Calculated properties

tetragonal Zr3La in P4/mmm
functional: r²SCAN
colour CIELAB (L*): 84
colour CIELAB (a*): 2
colour CIELAB (b*): 2
colour CIELAB (C*): 3

orthorhombic Pd3Cs2S4 in Fmmm
functional: r²SCAN
lattice thermal conductivity along a at 300 K by the Boltzmann equation in r2SCAN: 3.96 W/(m K)
lattice thermal conductivity along b at 300 K by the Boltzmann equation in r2SCAN: 3.68 W/(m K)
lattice thermal conductivity along c at 300 K by the Boltzmann equation in r2SCAN: 0.41 W/(m K)
free path beyond which half of the heat is carried at 300 K by the Boltzmann equation in r2SCAN: 13.5 nm
mean lattice thermal conductivity with one isotope of each element at 300 K by the Boltzmann equation in r2SCAN: 2.80 W/(m K)
share of the heat-carrying phonons' scattering that is by four-phonon collisions at 300 K by the Boltzmann equation in r2SCAN: 15.3 %

Zr6Co2Sn in Immm, 119Sn Mössbauer spectrum
functional: r²SCAN
mean isomer shift against CaSnO3 or SnO2: 1.62 mm/s

monoclinic GaAgTeS in Cc, p-type carriers
functional: HSE06 + spin-orbit coupling
Seebeck coefficient at 600 K (doping 1e+18 per cm³): 545 μV/K
Seebeck coefficient at 600 K (doping 1e+19 per cm³): 352 μV/K
Seebeck coefficient at 600 K (doping 1e+20 per cm³): 198 μV/K
Seebeck coefficient at 600 K (doping 1e+21 per cm³): 111 μV/K

Dy2OS2 in P21/c, at 600 K
functional: r²SCAN
frequency below which heat is carried (50%): 44 cm-1
frequency below which heat is carried (90%): 135 cm-1

tetragonal ZnCuRh14 in P4/mmm
functional: r²SCAN
resistivity times mean free path along worst axis: 10.2 ×10⁻¹⁶ Ω m²

rhombohedral B5PAs3Sb in R3m
functional: MACE-MPA-0 (machine-learned potential)
shear modulus (Hill average): 70.16 GPa
Young's modulus (Hill average): 183.4 GPa
elastic constant C11: 254.5 GPa
elastic constant C12: 103.9 GPa
elastic constant C13: 102.1 GPa
elastic constant C33: 306.8 GPa

NaGd2WO6 in C2/m
functional: r2SCAN+U
energy of formation: -2.94 eV per atom

cubic barium yttrium oxide in Fd-3m
functional: r²SCAN
shear modulus: 33.9 GPa
Young's modulus: 92.3 GPa
Poisson ratio: 0.36
density: 5.10 g/cm³
hydrostatic bulk modulus: 112 GPa
universal anisotropy index: 1.0
lab value: BaY2O4 (orthorhombic, Pnma): Young's modulus = 108 GPa

monoclinic TaLi5O5 in C2/m, p-type carriers
functional: r2SCAN + spin-orbit coupling
Seebeck coefficient at 300 K (doping 1e+18 per cm³): 739 μV/K
Seebeck coefficient at 300 K (doping 1e+19 per cm³): 540 μV/K
Seebeck coefficient at 300 K (doping 1e+20 per cm³): 344 μV/K
Seebeck coefficient at 300 K (doping 1e+21 per cm³): 158 μV/K

rhombohedral sodium niobium oxide in R3c
functional: r²SCAN
largest longitudinal e: 5.66 C/m²
largest longitudinal d: 85.1 pC/N
largest shear d: 171 pC/N
size of hydrostatic d: 13.9 pC/N
largest longitudinal g: 93.9 mV m/N
largest thickness coupling k2: 36.8 %

elemental silver, at a temperature of 300 K
functional: r²SCAN
median free path (heat carriers): 5.0 nm
median speed (heat carriers): 1.8 km/s
median lifetime (heat carriers): 2.4 ps

Ag3SiF7 in Cm
functional: r²SCAN
gap slope with pressure: 62.9 meV/GPa
theoretical gap slope with log volume: -2.20 eV
theoretical least direct gap slope with log volume: -2.02 eV
hydrostatic bulk modulus: 35.1 GPa

tetragonal IrVTi2 in P4/mmm
functional: r²SCAN
states at the Fermi level: 0.68 per eV per atom

YCo3O6 in C2/m, at 600 K
functional: r2SCAN+U
frequency below which heat is carried (50%): 179 cm-1
frequency below which heat is carried (90%): 349 cm-1

monoclinic EuK2SiSe5 in P21/c
functional: r²SCAN
cohesive energy: 3.63 eV per atom

orthorhombic RhZr3N in Cmcm
functional: r²SCAN
shear modulus: 76.1 GPa
Young's modulus: 199 GPa
Poisson ratio: 0.31
density: 7.70 g/cm³
hydrostatic bulk modulus: 171 GPa
universal anisotropy index: 0.27

triclinic C10H8CoN6O4S2 in P-1
functional: r2SCAN+rVV10
shear modulus: 8.6 GPa
Young's modulus: 22.6 GPa
Poisson ratio: 0.31
density: 1.97 g/cm³
hydrostatic bulk modulus: 18.8 GPa
universal anisotropy index: 2.0

orthorhombic HgC4N2H4Br2 in Imma
functional: r2SCAN+rVV10
field gradient Vzz (N): -8.38 ×10²¹ V/m²
quadrupole coupling size (N): 4.14 MHz
highest NQR line (N): 3.29 MHz
field gradient Vzz (Br): -19.7 ×10²¹ V/m²
field gradient's asymmetry (Br): 0.24

monoclinic Be2(BO3)(OH)·H2O in Cc
functional: r2SCAN+rVV10
hole density of states mass: 8.8 m_e
effective density of valence states at 300 K: 6.6e+20 per cm³
distance to the next valence band: 0.00 eV

Pd2AuCu in P4/mmm
functional: rev-vdW-DF2
density of states within about 0.2 eV of the Fermi level: 0.805 states/eV per atom
mean Fermi velocity: 3.931 10⁵ m/s

orthorhombic zinc silicate in Pnma
functional: HSE06
theoretical least direct gap: 4.68 eV
theoretical band gap with spin-orbit coupling: 4.68 eV
lab value: Zn2SiO4 (willemite, R-3): band gap = 5.4 eV

LaBi2O4I in P4/mmm, (001) surface, ending in half a plane of I over Bi, from the bulk band edges
functional: HSE06
surface ionization energy: 7.25 eV

triclinic C10H40Mn2N10S6Sn2 in P-1
functional: r2SCAN+rVV10
electron mass (at 10° from the normal to the bc plane): 4.9 m_e
electron mass (at 8° from b): 5.9 m_e
electron mass (at 8° from the normal to the ab plane): 21 m_e